Compound  Space group  System  Method  Remark  Result
Zr4CoNiAs2  Pm  -  r2SCAN  -  bulk modulus K 145 GPa
MoO3  P6_3/m  Mo-site Sb (Sb(Mo)), chemical potentials set by the host's decomposition products  r2SCAN with HSE06 band edges  -  formation energy with the Fermi level at midgap 2.19 eV
Co4PtGa5  P4/mmm  -  r2SCAN  -  plasma frequency 4.26 eV; √⟨v_F²⟩ 5.14 ×10⁵ m/s; product of electrical resistivity ρ and carrier mean free path λ 14.6 ×10⁻¹⁶ Ω m²; smallest intraband plasma frequency 2.41 eV; ωp,max 4.94 eV; best-axis ρλ 10.7 ×10⁻¹⁶ Ω m²
Cs4RbCuO2Se  P4/mmm  -  r2SCAN+rVV10  -  formation energy per atom -1.22 eV atom⁻¹
Sc2MgAu3  P4/mmm  -  r2SCAN  -  DOS at EF with SOC 0.57 per eV per atom
ordered Rb2PdSe0.5S1.5  Cm  -  r2SCAN+D3(BJ)  doubtful: it includes the strain energy of another functional's geometry  mixing enthalpy with respect to Immm Rb2PdS2 and Immm Rb2PdSe2 4.174 meV atom⁻¹
NH4CoPO4·H2O  Pnma  -  HSE06  -  largest sphere-integrated Co moment magnitude 2.62 μB
CaYPd  I4mm  -  r2SCAN  -  real part of the relative permittivity at 633 nm -8.1; imaginary part of the dielectric function at 633 nm 8.5
Ti6CuGa  F4_132  -  r2SCAN  the magnetic order is undecided  magnetic moment per atom 0.07 μB/atom
Ca3Al2  C2/c  -  r2SCAN  -  NN Al–Al separation 2.61 Å; closest Ca–Al contact distance 3.17 Å
Mg6ZnMnO8  P4/mmm  -  r2SCAN+U  -  density 4.25 g cm⁻³; ΔE vs. competing phases 26 meV atom⁻¹
Tl2ZnGeS4  I-42m  -  r2SCAN+rVV10  -  formation energy per atom -0.59 eV atom⁻¹
CuSn2S4  Fd-3m  -  r2SCAN  -  C11 94.8 GPa; C12 64.2 GPa; C44 31.6 GPa
ordered AuIn0.5Al1.5  P-4m2  -  MS2  -  V/N 19.3 Å^3/atom
Ca4MgSi2N6  Fddd  -  HSE06  -  computed direct band gap 4.03 eV; computed energy gap including spin-orbit interaction 3.65 eV
GeSn2Te3  C2/m  -  HISS+SOC  doubtful: the gap is so narrow that the bands may be crossed or inverted  computed VBM–CBM gap 0.14 eV
Rb2Fe2O(AsO4)2  Pnma  -  r2SCAN+U  -  formation energy per atom -1.76 eV atom⁻¹
CsRb2GaO3  C2/m  -  r2SCAN  -  4p orbital population per Ga atom (occupied states) 0.8; Ga 4p-band center vs. VBM (occupied states) -2.11 eV; 2p orbital population per O atom (occupied states) 5.2; O 2p-band center vs. VBM (occupied states) -0.96 eV
Ba3SrNb2O9  P-3m1  electrons in the conduction band  HSE06 with spin–orbit coupling  -  S (900 K, doping 1e+18 cm⁻³) -775 uV/K; S (900 K, doping 1e+19 cm⁻³) -576 uV/K; S (900 K, doping 1e+20 cm⁻³) -378 uV/K; S (900 K, doping 1e+21 cm⁻³) -181 uV/K
monolayer PdSe2 on VTe2  -  -  r2SCAN+rVV10 with HSE06 band edges  this method failed a lab check: a barrier's change between two contacts, against spectra  electron injection barrier 1.14 eV; hole injection barrier 1.11 eV
FePtNi3  Cmcm  -  SOGGA  -  N(E) within ~0.2 eV of EF 0.987 states/eV per atom; near-EF spin polarization -52.54 %; largest on-site spin moment 2.865 μB
Hg2ZnS3  Cmc21  -  r2SCAN  -  isochoric specific heat capacity (298 K) 0.247 kJ/(kg K)
HoPdSn  P-62m  -  r2SCAN  -  DOS at EF with SOC 0.33 per eV per atom
MgCdSe2  Pmc21  -  r2SCAN+rVV10  -  a-axis hole effective mass 1.0 m_e; m*h,∥c 1.8 m_e; effective hole mass parallel to b 1.9 m_e
MgSnAsP  I212121  Eu on Mg's site  r2SCAN+rVV10 with HSE06 band edges  -  PL FWHM (300 K, electron capture, initial charge +1) 0.24 eV
SrO2  Pnma  (010) in-plane biaxial strain of +1.5%  HSE06  -  computed min. direct gap 4.758 eV
double perovskite La2ZnIrO6  -  -  r2SCAN  -  energy above the ground-state hull 12 meV atom⁻¹; cohesive energy (E_coh) 5.83 eV atom⁻¹; density 8.32 g cm⁻³; formation energy with SOC -2.494 eV atom⁻¹; atomisation energy per atom including spin-orbit effects 5.76 eV atom⁻¹
K2ZnSiSe4  Fddd  -  r2SCAN+rVV10  -  electron DOS mass mde 1.1 m_e; electron effective density of states (Nc) at 300 K 2.8e+19 cm^-3; E_CB2 − E_CB1 0.06 eV; effective hole mass 1.4 m_e; density-of-states mass md* for holes 1.5 m_e; valence band effective density of states Nv at 300 K 4.8e+19 cm^-3
BaMg2CdGa  I4mm  -  PET-MAD-S 1.6 (machine-learned potential)  -  lowest optical phonon frequency at Γ (imaginary shown as negative) 72.25 cm⁻¹
Ba2SrGa2As4  C2/m  p-type transport  HSE06 with spin–orbit coupling  -  S (600 K, doping 1e+18 cm⁻³) 88 uV/K; S (600 K, doping 1e+19 cm⁻³) 383 uV/K; S (600 K, doping 1e+20 cm⁻³) 214 uV/K; S (600 K, doping 1e+21 cm⁻³) 69 uV/K
RbAu3S2  P-3m1  -  PBEsol  -  static relative permittivity 10.5
Au2TiAl  Fm-3m  cell parameters taken from Zr2TiAl  HSE06  -  N(E) within ~0.2 eV of EF 0.437 states/eV per atom; average electron speed at the Fermi level 5.469 10⁵ m/s